Computed values

According to DFT (PBEsol), Hf$_{2}$La$_{2}$O$_{7}$ pyrochlore has a volumetric mass density of 8.08 g/cm3 and an E$_{hull}$ (compound itself excluded from the hull) of -59 meV/atom. In the lab, it shows a density of 7.84 g/cm³ (pyrochlore).